Computed values

| Crystal | Symmetry | Case | Theory | Result |
|---|---|---|---|---|
| Cd2GeP4 | Pnma | (101) surface, ending in 2 Cd over P | DFT-r2SCAN | E_surf 0.63 J/m^2 |
| monoclinic aluminium niobate | - | - | DFT-HSE06 | calculated band gap E_g 5.12 eV |
| LaPdSn2 | Cmcm | - | DFT-r2SCAN | density of states at the Fermi level with spin-orbit coupling 0.42 per eV per atom |
| monoclinic Ni3Sn4 (001)/rock-salt NiO (100) interface | - | - | r2SCAN+rVV10 | shortest distance across the interface 2.06 Å; dipole potential step across the interface 1.00 eV |